{"formula": "ordered Sn0.5Ge0.5O", "sg": "P4mm", "case": "gap: HSE06, wavelength: 248, period: 100, width: 30, height: 150", "xc": "an index that was given by hand", "remark": "with an index that was given by hand", "extinction ratio of the wire grid at 248 nm [dB]": 59.6, "wire-grid transmittance T at λ = 248 nm [%]": 41, "thin-film refractive index (n) at λ = 248 nm": 2.78, "extinction coefficient κ of the film at a wavelength of 248 nm": 1.56}